## PdCo5Se8 in F-43m
HSE results
calculated band gap in one spin channel: 1.13 eV

## bridgmanite (MgSiO3) in Pnma, Mg on Si's site, in the growth that favours it most
r²SCAN with HSE06 band edges results
remark: further charges may be stable
E_f(q = -1, EF = E_VBM): 4.48 eV
E_f(q = -2, EF = E_VBM): 6.48 eV

## Al2C3N6 in R-3c
BSE on r²SCAN results
N K-edge XLD: 3.34 Mb
BSE core-exciton binding energy of the first N K-edge peak: 2.3 eV

## Pm-3m CsCl(110) on P63/mmc WS2(0001)
r²SCAN+rVV10 with HSE06 band edges results
valence band offset ΔEv (positive if lower in the substrate): -1.34 eV
conduction band offset ΔEc (positive if lower in the substrate): 3.74 eV

## β-Si3N4, C-P pair (C_N–P_Si)
HSE results
remark: some electrons of C_N–P_Si(-4) may be the host's own; C_N–P_Si(-4) may not be converged
transition level ε(-2/-4) measured from the VBM: 5.57 eV
transition level ε(-2/-4) measured down from the CBM: 0.21 eV

## KNa2PuCl6 in R3
r²SCAN+rVV10 results
modulus of the Pu atomic spin moment with SO coupling: 4.55 Bohr magnetons
net μ_spin (SOC): 4.85 μB per formula unit

## Ti4CaSr3O12 in C2
r²SCAN+rVV10 results
total magnetic moment per atom: 0.0 μ_B/atom

## NbLiO2 in R3m, electrons as charge carriers
HSE06+SOC results
maximum PF/τ at 300 K: 22 ×10¹⁰ W/(m K² s)
maximum PF/τ at 600 K: 50 ×10¹⁰ W/(m K² s)
maximum PF/τ at 900 K: 74 ×10¹⁰ W/(m K² s)

## Nd6Mg23C in Fm-3m
r²SCAN results
mean Bader basin volume V_Bader of Nd: 26.6 Å^3
mean Bader basin volume V_Bader of Mg: 24.5 Å^3
mean Bader basin volume V_Bader of C: 20.2 Å^3

## InHfRuO6 in P42nm
HSE results
calculated smallest valence-to-conduction band separation at the same k-point: 2.19 eV

## Sn2Ti3Ni3Li4O16 in P1
r²SCAN+U results
mean Bader basin volume V_Bader of Li: 3.0 Å^3
mean Bader basin volume V_Bader of Ni: 8.1 Å^3
mean Bader basin volume V_Bader of Ti: 6.7 Å^3
mean Bader basin volume V_Bader of Sn: 10.2 Å^3
mean Bader basin volume V_Bader of O: 13.2 Å^3

## FeSbO4 in Cmmm, at 300 K
r²SCAN+U results
grain-interior phonon thermal conductivity parallel to a at 100 nm grain size: 14 W/mK
lattice thermal conductivity along the b axis within a single 100 nm grain: 11 W/mK
c-axis lattice thermal conductivity of a single 100 nm grain: 25 W/mK

## ordered MnAs0.75P0.25 in Pmm2
r²SCAN results
d(log moment)/d(log volume): 0.87
bulk modulus: 66.8 GPa

## Mn3Ni2O8 in C2/m
r²SCAN+U results
valence band edge splitting ΔEv between spin channels: 0.11 eV
opposite-spin CBM relative to the overall CBM: 0.43 eV

## Cu2Ni3Si2 in R-3m
r²SCAN results
formation energy: -0.3 eV atom⁻¹

## Pt2BaAsSb in P2_1/m
MVS results
remark: doubtful
DOS within ~0.2 eV of EF: 0.429 states/eV per atom

## Sn4V in I-42m
r²SCAN results
DOS within ~0.4 eV of EF: 0.395 states/eV per atom

## AuPdLa2Ge2 in P-6m2
r²SCAN results
real part of the relative permittivity at 633 nm: -3.1
imaginary part of the relative permittivity at 633 nm: 8.5

## ordered PbS0.75Se0.25 in Pmmn, (100) slab, 10.5 Å film
GGA-PBEsol results
calculated Eg: 0.0 eV

## cubic Laves phase LuAl2 in Fd-3m
r²SCAN results
formation energy: -0.5 eV atom⁻¹

## tetragonal CrKF3
r²SCAN+SOC results
orbital moment per Cr atom (M ∥ c): -0.014 Bohr magnetons
orbital moment of Cr for a-axis magnetisation: -0.022 Bohr magnetons

## SnCdAg2S4 in Pm
r²SCAN+SOC results
remark: The undoped crystal's own electrons and holes change the coefficient by 10 μV/K or more up to 10²⁰ per cm³ at 300 K, up to 10²⁰ at 600 K and up to 10²⁰ at 900 K, and the second set's often at heavier doping and lower temperature too. Those values, of which some even have their sign reversed, hang on the gap, and on giving electrons and holes the same relaxation time. r2SCAN can close a real gap. HSE06 gives these bands a gap of 0.41 eV
undoped thermopower S at 300 K with relaxation time inversely proportional to the DOS: -76 μV/K
undoped thermopower S at 600 K with relaxation time inversely proportional to the DOS: -60 μV/K
undoped thermopower S at 900 K with relaxation time inversely proportional to the DOS: -52 μV/K

## AlZn2PdSr in Imm2
r²SCAN results
absolute value of the nuclear quadrupole coupling constant of palladium: 46.6 MHz
highest-frequency Pd NQR line: 13.7 MHz
EFG Vzz (Al): 1.12 ×10²¹ V/m²
asymmetry parameter η of the Al EFG tensor: 0.84
absolute value of the nuclear quadrupole coupling constant of aluminum: 3.95 MHz
highest-frequency Al NQR line: 1.07 MHz

## Al3In2IrSc3 in P-62m
r²SCAN results
bulk modulus B: 93 GPa

## SnScCuSeS2 in Cmcm
r²SCAN results
remark: has imaginary modes
electronic part of the relative permittivity (εel): 11.7
index of refraction (n): 3.42
optical birefringence: 0.255
below-bandgap Fresnel reflectance: 0.300
αe: 23.1 Å³ per formula unit
highest LO frequency of the IR-active modes: 319 cm-1

## ZnFe4Zr in F-43m
r²SCAN results
real part of the relative permittivity at 633 nm: -0.32
imaginary part of the relative permittivity at 633 nm: 21

## Nb6C5(11-1)/cubic HfO2(111) interface
r²SCAN+rVV10 results
closest atomic contact across the interface: 2.09 angstrom
interface dipole potential step ΔV: -0.23 eV

## MgCaSrSbP in Cmc2_1
HSE06+SOC results
undoped thermopower at 900 K with ∇T along a: -265 μV/K
Seebeck coefficient along b at zero doping and T = 900 K: -417 μV/K
intrinsic c-axis thermopower at 900 K: -200 μV/K

## I-42d ZnSnP2(100) on F-43m ZnSe(100), fit 2
r²SCAN+rVV10 results
remark: not checked against measurements
valence band offset ΔEv (positive if lower in the substrate): 0.16 eV
conduction band offset ΔEc (positive if lower in the substrate): -0.32 eV

## Re2Pr in P6_3/mmc
r²SCAN results
abs. cross section per particle volume (small sphere in water, 400–700 nm): 12 μm²/μm³
abs. cross section per particle volume (small sphere in water, 700–1350 nm): 3.2 μm²/μm³

## Al2Nb4CN in P-3m1
r²SCAN results
atomic volume: 14 A^3/atom

## Co2Sr3O5Cl2 in Imm2, (110) slab, Cl termination above Sr, from the bulk band edges
r²SCAN+U results
surface EA: 3.5 eV